Calculations on Cr1 Cs1 O8 Te2 (#147) with r2SCAN shifted to the HSE06 gap yield a static refractive index n(0) of 1.78, an ε_inf of 3.16, a 589 nm refractive index of 1.82, a double refraction at long wavelengths of 0.040, a birefringence Δn at 589 nm of 0.049 and an Abbe number of 28.
Calculations on the cubic SiGe(110)/tetragonal InGaP2(100) [zincblende (110)] interface with r2SCAN+rVV10 yield a work of separation of 2.42 J/m², a closest atomic contact across the interface of 2.28 Å and an interface dipole potential step of 0.05 eV.
Calculations on Zn4V2O9 (P21) with r2SCAN meta-GGA yield a largest thickness-shear coupling k² of 3.0 %, a maximum e_31,f of 0.55 C m⁻² and an energy-harvesting figure of merit FOM_max of 2.4 GPa.
Calculations on a CoSi contact on BeTe(001) with r2SCAN with HSE06 band edges (remark: this method failed a lab check: a barrier's change between two contacts on one III–V crystal; this method failed a lab check: a barrier's change between two nitrides or other such compounds on Si or Ge) yield an electron Schottky barrier of 2.09 eV and a hole Schottky barrier of 0.322 eV.
Calculations on Ag1 La4 Te3 (#13) with r2SCAN+rVV10 yield a mean Ag Bader volume of 38.4 Å^3, a mean La Bader volume of 25.1 Å^3 and a mean Te Bader volume of 42.1 Å^3.
With r2SCAN meta-GGA, we obtain for Rh1 Ru5 V2 (#139) a L* of 87, a CIELAB red-green coordinate a* of -1, a b* coordinate in CIELAB colour space of -2 and a CIELAB chroma C* of 2.
With r2SCAN meta-GGA, we obtain for Ce1 Cu2 Np1 O2 Se2 (#99) a m(Ce) of -0.91 μ_B.
With r2SCAN meta-GGA, we obtain for Ag1 Se2 (#58) a root-mean-square displacement of Ag along one axis at 0 K of 0.047 Å and a root-mean-square displacement of Se along one axis at 0 K of 0.048 Å.
With r2SCAN+rVV10, we obtain for the orthorhombic MoGe2(101)/tetragonal InGaAs2(100) [zincblende (110)] interface a minimum distance across the interface d_min of 2.46 Å and an interface dipole barrier of 0.46 eV.
With r2SCAN+U, we obtain for Cl1 Cr1 Mo1 O4 (#12) a maximum spin moment within an atomic sphere of 2.40 μ_B.
Calculations on N on O's site in PdSeO3 (C2/m) (site 4i at 0.11 0 0.87) with r2SCAN+rVV10 with HSE06 band edges yield a (0/−) charge transition level above the VBM of 1.79 eV and a (0/−) charge transition level below the CBM of 0.40 eV.
With r2SCAN meta-GGA, we obtain for Cs2 Eu1 F6 Rb1 (#14) a minimum europium–fluorine bond distance d_min of 2.23 Å, a minimum rubidium–fluorine bond distance d_min of 2.74 Å and a minimum cesium–fluorine bond distance d_min of 2.99 Å.